Calculated properties

Ag$_2$CdSnSe$_2$S$_2$ [Fmm2] / r2SCAN with spin–orbit coupling (remark: The undoped crystal's own electrons and holes change the coefficient by 10 μV/K or more up to 10¹⁹ per cm³ at 600 K and up to 10²⁰ at 900 K, and the second set's often at heavier doping and lower temperature too. Those values, of which some even have their sign reversed, hang on the gap, and on giving electrons and holes the same relaxation time. r2SCAN usually makes a gap too narrow. HSE06 gives these bands a gap of 0.91 eV) / undoped conductivity over relaxation time (c, 300 K): 0.0016 ×10¹⁸ per Ω m s / undoped conductivity over relaxation time (c, 600 K): 0.13 ×10¹⁸ per Ω m s / undoped conductivity over relaxation time (c, 900 K): 0.69 ×10¹⁸ per Ω m s
Ge$_3$TeSe$_2$ [P2$_1$/m] / HSE06 with spin–orbit coupling / undoped conductivity over relaxation time (best conducting, 300 K): 0.00086 ×10¹⁸ per Ω m s / undoped conductivity over relaxation time (best conducting, 600 K): 0.13 ×10¹⁸ per Ω m s / undoped conductivity over relaxation time (best conducting, 900 K): 0.86 ×10¹⁸ per Ω m s / undoped conductivity over relaxation time (second, 300 K): 0.00082 ×10¹⁸ per Ω m s / undoped conductivity over relaxation time (second, 600 K): 0.12 ×10¹⁸ per Ω m s / undoped conductivity over relaxation time (second, 900 K): 0.79 ×10¹⁸ per Ω m s
Y$_2$Ti$_2$O$_5$S$_2$ [I4/mmm] / r2SCAN with spin–orbit coupling (remark: The undoped crystal's own electrons and holes change the coefficient by 10 μV/K or more up to 10¹⁸ per cm³ at 900 K, and the second set's often at heavier doping and lower temperature too. Those values hang on the gap, and on giving electrons and holes the same relaxation time. r2SCAN usually makes a gap too narrow. HSE06 gives these bands a gap of 1.91 eV) / undoped conductivity over relaxation time (600 K): 0.00022 ×10¹⁸ per Ω m s / undoped conductivity over relaxation time (900 K): 0.013 ×10¹⁸ per Ω m s
Y4MgSe7 [Cm] / HSE06 with spin–orbit coupling / undoped conductivity over relaxation time (600 K): 1.3e-05 ×10¹⁸ per Ω m s / undoped conductivity over relaxation time (900 K): 0.0016 ×10¹⁸ per Ω m s
α-BaAl$_2$Ge$_2$ / HSE06 with spin–orbit coupling / undoped conductivity over relaxation time (300 K): 8.3 ×10¹⁸ per Ω m s / undoped conductivity over relaxation time (600 K): 11 ×10¹⁸ per Ω m s / undoped conductivity over relaxation time (900 K): 15 ×10¹⁸ per Ω m s
Ca$_6$Si$_2$O [Fm$\bar{3}$m] / HSE06 with spin–orbit coupling / undoped conductivity over relaxation time (600 K): 0.014 ×10¹⁸ per Ω m s / undoped conductivity over relaxation time (900 K): 0.25 ×10¹⁸ per Ω m s
MgSnSb$_2$ [I$\bar{4}$2d] / r2SCAN with spin–orbit coupling (remark: The undoped crystal's own electrons and holes change the coefficient by 10 μV/K or more up to 10¹⁹ per cm³ at 900 K, and the second set's often at heavier doping and lower temperature too. Those values hang on the gap, and on giving electrons and holes the same relaxation time. r2SCAN usually makes a gap too narrow. HSE06 gives these bands a gap of 0.85 eV) / undoped conductivity over relaxation time (a, 600 K): 0.0060 ×10¹⁸ per Ω m s / undoped conductivity over relaxation time (a, 900 K): 0.11 ×10¹⁸ per Ω m s / undoped conductivity over relaxation time (c, 600 K): 0.0058 ×10¹⁸ per Ω m s / undoped conductivity over relaxation time (c, 900 K): 0.10 ×10¹⁸ per Ω m s
NaCuZrS$_3$ [Cmcm] / HSE06 with spin–orbit coupling / undoped conductivity over relaxation time (a, 900 K): 0.0052 ×10¹⁸ per Ω m s / undoped conductivity over relaxation time (b, 900 K): 0.00012 ×10¹⁸ per Ω m s / undoped conductivity over relaxation time (c, 900 K): 0.0011 ×10¹⁸ per Ω m s
Y$_3$BiO$_3$ [C2/m] / HSE06 with spin–orbit coupling / undoped conductivity over relaxation time (best conducting, 600 K): 0.091 ×10¹⁸ per Ω m s / undoped conductivity over relaxation time (best conducting, 900 K): 1.4 ×10¹⁸ per Ω m s / undoped conductivity over relaxation time (second, 600 K): 0.0072 ×10¹⁸ per Ω m s / undoped conductivity over relaxation time (second, 900 K): 0.090 ×10¹⁸ per Ω m s / undoped conductivity over relaxation time (third, 600 K): 0.0030 ×10¹⁸ per Ω m s / undoped conductivity over relaxation time (third, 900 K): 0.039 ×10¹⁸ per Ω m s
AgHg$_2$InS$_4$ [Cm] / r2SCAN with spin–orbit coupling (remark: The undoped crystal's own electrons and holes change the coefficient by 10 μV/K or more up to 10¹⁹ per cm³ at 300 K, up to 10²⁰ at 600 K and up to 10²⁰ at 900 K, and the second set's often at heavier doping and lower temperature too. Those values, of which some even have their sign reversed, hang on the gap, and on giving electrons and holes the same relaxation time. r2SCAN usually makes a gap too narrow. HSE06 gives these bands a gap of 0.68 eV) / undoped conductivity over relaxation time (third, 300 K): 0.20 ×10¹⁸ per Ω m s / undoped conductivity over relaxation time (third, 600 K): 0.99 ×10¹⁸ per Ω m s / undoped conductivity over relaxation time (third, 900 K): 2.2 ×10¹⁸ per Ω m s
BaCaAg$_2$P$_2$ [P$\bar{3}$m1] / r2SCAN with spin–orbit coupling (remark: The undoped crystal's own electrons and holes change the coefficient by 10 μV/K or more up to 10¹⁹ per cm³ at 600 K and up to 10¹⁹ at 900 K, and the second set's often at heavier doping and lower temperature too. Those values hang on the gap, and on giving electrons and holes the same relaxation time. r2SCAN usually makes a gap too narrow. HSE06 gives these bands a gap of 0.55 eV) / undoped conductivity over relaxation time (a, 300 K): 0.025 ×10¹⁸ per Ω m s / undoped conductivity over relaxation time (a, 600 K): 0.87 ×10¹⁸ per Ω m s / undoped conductivity over relaxation time (a, 900 K): 3.6 ×10¹⁸ per Ω m s / undoped conductivity over relaxation time (c, 300 K): 0.0075 ×10¹⁸ per Ω m s / undoped conductivity over relaxation time (c, 600 K): 0.21 ×10¹⁸ per Ω m s / undoped conductivity over relaxation time (c, 900 K): 0.76 ×10¹⁸ per Ω m s
Cu$_3$AsSe$_3$S [Cm] / r2SCAN with spin–orbit coupling (remark: The undoped crystal's own electrons and holes change the coefficient by 10 μV/K or more up to 10²¹ per cm³ at 300 K, up to 10²¹ at 600 K and up to 10²¹ at 900 K, and the second set's often at heavier doping and lower temperature too. Those values hang on the overlap, and on giving electrons and holes the same relaxation time. r2SCAN can close a real gap. HSE06 gives these bands no gap) / undoped conductivity over relaxation time (third, 300 K): 40 ×10¹⁸ per Ω m s / undoped conductivity over relaxation time (third, 600 K): 42 ×10¹⁸ per Ω m s / undoped conductivity over relaxation time (third, 900 K): 45 ×10¹⁸ per Ω m s